Calculations on Zr9O2N4 [P-3c1] with GGA-PBEsol yield a cell volume of 422.1 Å³ and a number of formula units Z of 2.